DFT results

With diffusion Monte Carlo on cohesion (with LDA's fixed nodes), we obtain for (ClOF3)2(Cl2) (space group P-1) a cohesive energy E_coh from diffusion quantum Monte Carlo of 1.51 eV atom⁻¹.